Computed values

formula & symmetry & theory & remark & result \\
\hline
orthorhombic K$_{2}$PdTe & Cmcm & r²SCAN & - & volume of the conventional unit cell (16 atoms) 501.0 Å³ \\
tetragonal Na$_{2}$BaSrAs$_{2}$ & P$\bar{4}$m2 & optB88-vdW & - & conventional cell volume 198.6 Å³; number of atoms in the cell 6 \\
hexagonal Sn$_{3}$P$_{4}$ & P6$_{3}$/m & PBE & - & cell volume V 423.5 Å³; number of formula units Z 2 \\
KBaHgSb & P4/nmm & PBEsol & - & volume of the unit cell 279.2 Å³; number of formula units Z 2; volume per atom 34.90 Å³ \\
hexagonal CoTe & P6$_{3}$/mmc & PBEsol & - & cell volume (4 atoms) 66.64 Å³ \\
trigonal In$_{2}$Al$_{4}$P$_{3}$As$_{3}$ & P3m1 & PET-OMAD-S (machine-learned potential) & - & unit cell volume 279.2 Å³; number of atoms in the cell 12 \\
hexagonal Hf$_{3}$IrAl$_{3}$Si$_{2}$ & P$\bar{6}$2m & MACE-MPA-0 (machine-learned potential) & - & volume of the unit cell 150.9 Å³; number of formula units Z 1 \\
monoclinic NaAuP$_{2}$ & Cm & PBEsol+D3(BJ) & - & unit-cell volume (8 atoms) 166.1 Å³ \\
cubic Ru$_{3}$Sn$_{7}$ & Im$\bar{3}$m & PBEsol & - & cell volume (Z = 4) 815.2 Å³ \\
tetragonal Sr$_{4}$Ir$_{4}$CdInSi$_{2}$ & I4mm & r²SCAN & - & unit-cell volume 586.3 Å³; number of formula units Z 2 \\
monoclinic BaCuN & C2/c & r²SCAN & - & unit cell volume 745.2 Å³; number of formula units Z 12 \\
monoclinic Li$_{3}$TeI & P2$_{1}$/m & r2SCAN+rVV10 & - & volume of the conventional unit cell 270.0 Å³; number of atoms in the cell 10 \\
tetragonal LaHf$_{2}$Ni & P4/mmm & BEEF-vdW & - & conventional cell volume (4 atoms) 87.21 Å³ \\
brannerite-type ThTi$_{2}$O$_{6}$ & - & r²SCAN & - & volume of the unit cell (Z = 2) 232.0 Å³; volume per atom 12.89 Å³ \\
Au5AgSn6 & P-3m1 & PBE & - & unit cell volume (Z = 1) 284.8 Å³ \\
trigonal CsKZn$_{2}$Bi$_{2}$ & P$\bar{3}$m1 & PBEsol+D3 & - & unit cell volume 208.1 Å³; number of atoms in the cell 6 \\
tetragonal WCo$_{3}$PtNi$_{3}$ & P$\bar{4}$m2 & r²SCAN & - & volume of the unit cell 94.90 Å³; number of atoms in the cell 8 \\
rhodochrosite (MnCO3) & R-3c & PBE+U & - & unit-cell volume (hexagonal axes, 30 atoms) 325.2 Å³; volume per atom 10.84 Å³ \\
orthorhombic C & Fmmm & r2SCAN+rVV10 & - & cell volume 70.45 Å³; number of atoms in the cell 8 \\
rhombohedral YAlO$_{3}$ & R32 & PBE & - & unit cell volume (hexagonal axes) 349.3 Å³; number of formula units Z 6 \\
trigonal InAl$_{5}$As$_{4}$Sb$_{2}$ & P3m1 & PET-OMAD-S (machine-learned potential) & - & conventional cell volume (12 atoms) 307.4 Å³; volume per atom 25.61 Å³ \\
TaNb3As2P2 & C2 & PET-OMat-S (machine-learned potential) & - & volume of the unit cell 271.4 Å³; number of formula units Z 2 \\
orthorhombic Cs$_{3}$VO$_{2}$S$_{2}$ & Imm2 & r²SCAN & doubtful: it relaxed to a cell whose proportions differ from the given one's by over 8% & volume of the conventional unit cell (Z = 2) 511.1 Å³; volume per atom 31.94 Å³ \\
tetragonal SmRhSi$_{3}$ & I4mm & r²SCAN & - & cell volume V 172.3 Å³; number of atoms in the cell 10 \\